Q: What does r2SCAN on a learned potential's paths give for barium vacancy migration in Ba3AuSi2 (space group P2_1/c) (path: the easiest that leads in all three directions)?
A: The migration barrier in all three directions is 0.63 eV.

Task: estimate the DFT-r2SCAN result for Rb4RuO4 (space group I4/m).
Answer: energy above hull 0.0 meV/atom, cohesive energy 3.65 eV/atom and density 4.50 g/cm³

Task: estimate the BLYP+D3(BJ) result for CsNaZnS2 (space group C2/c).
Answer: volume 25.6 Å³/atom

Q: What does DFT-r2SCAN give for TmBi2O4I (space group P4/mmm) (T = 300 K)?
A: The lattice thermal conductivity (a) is 7.2 W/(m K), the lattice thermal conductivity (b) is 7.2 W/(m K) and the lattice thermal conductivity (c) is 1.3 W/(m K).

Task: estimate the DFT-r2SCAN result for SrLa2SnO6 (space group R3).
Answer: volume 15.7 Å³/atom

Q: What does DFT-r2SCAN give for Ag5Au6Bi (space group Immm)?
A: The states at the Fermi level is 0.28 per eV per atom.

Task: estimate the DFT-r2SCAN result for Ba6Ru3O14 (space group P3).
Answer: states at the Fermi level 0.39 per eV per atom

Q: What does DFT-r2SCAN give for Sc3CNS (space group P-3m1)?
A: The spin polarisation of current is -18 %.